Computed values

PBEsol gives SrTaNO2 [P4mm] a conventional cell volume of 66.29 Å³ and a number of atoms in the cell of 5.

r2SCAN predicts that orthorhombic NbPdAu7 [Imm2] has a conventional cell volume of 311.6 Å³ and a number of formula units Z of 2.

PET-MAD-S 1.6 (machine-learned potential) gives trigonal NaInS2 [P-3m1] a conventional cell volume of 84.71 Å³ and a number of formula units Z of 1.

r2SCAN predicts that tetragonal MnSn2 [P4/mmm] (remark: not the ground state; doubtful) has a conventional cell volume of 71.97 Å³ and a number of atoms in the cell of 3.

PBEsol gives ThCuGa [I41md] a conventional cell volume of 246.2 Å³ and a number of atoms in the cell of 12.

PBE predicts that tetragonal ordered Zr0.5Ti2.5Sb [P-4m2] has a conventional cell volume (8 atoms) of 148.4 Å³ and a volume per atom of 18.55 Å³.

HSE06 predicts that tetragonal W3As4 [I4/mmm] has a conventional cell volume (Z = 2) of 219.8 Å³.

PBEsol predicts that triclinic TaIr2 [P-1] has a conventional cell volume (Z = 2) of 90.86 Å³ and a volume per atom of 15.14 Å³.

r²SCAN+rVV10 gives hexagonal K6ZnSe4 [P6_3mc] a conventional cell volume of 693.7 Å³ and a number of atoms in the cell of 22.

MACE-MPA-0 (machine-learned potential) gives cubic CdMnCr4Se8 [F-43m] a conventional cell volume (56 atoms) of 1259 Å³.

r2SCAN predicts that rhombohedral Nd3Pt2 [R-3] has a conventional cell volume (hexagonal axes, 45 atoms) of 1193 Å³.

r2SCAN predicts that zinc-blende GaSb [F-43m] has a conventional cell volume (Z = 4) of 230.8 Å³ and a volume per atom of 28.85 Å³.

r2SCAN gives La2Ti2O7 [Cmc21] a conventional cell volume of 558.4 Å³ and a number of formula units Z of 4.

HSE06 predicts that tetragonal Ba2AlSi2O7Cl [P4bm] has a conventional cell volume (26 atoms) of 381.9 Å³ and a volume per atom of 14.69 Å³.

r2SCAN predicts that tetragonal Th2Ge [I4/mcm] has a conventional cell volume of 335.6 Å³ and a number of formula units Z of 4.

r²SCAN+rVV10 predicts that rhombohedral PdCl3 [R-3] has a conventional cell volume (hexagonal axes, 144 atoms) of 3221 Å³.

PET-OMat-S (machine-learned potential) predicts that trigonal PdNi2 [P-3m1] has a conventional cell volume of 37.48 Å³, a number of formula units Z of 1 and a volume per atom of 12.49 Å³.

r²SCAN+rVV10 predicts that C12H16CaN12O16Rb2 [C2/m] has a conventional cell volume of 1187 Å³ and a number of atoms in the cell of 118.

HSE06+D3 predicts that CuAlGe2P4 [I-42m] has a conventional cell volume of 300.8 Å³ and a number of formula units Z of 2.

PBE gives tetragonal NbRu2Mo [P4mm] a conventional cell volume of 62.78 Å³, a number of atoms in the cell of 4 and a volume per atom of 15.69 Å³.

PBE gives orthorhombic Y2UTe6 [Immm] a conventional cell volume (Z = 2) of 570.4 Å³ and a volume per atom of 31.69 Å³.

PET-OMat-S (machine-learned potential) predicts that GaAlO3 [R3] has a conventional cell volume (hexagonal axes, Z = 6) of 298.2 Å³.

r²SCAN+U predicts that triclinic V7O13 [P-1] has a conventional cell volume (40 atoms) of 402.8 Å³.

PBEsol predicts that orthorhombic MgYHgIn [Imm2] has a conventional cell volume of 183.4 Å³ and a number of formula units Z of 2.